tetragonal Ba2Ag2SeTeH2 (space group P4mm, #99); DFT (PBEsol); volume of the unit cell (Z = 1) 176.9 Å³